Simulation summary

## monoclinic KAg₃Se₂ (space group C2/m, No. 12)
r²SCAN+rVV10 results
bulk modulus: 38 GPa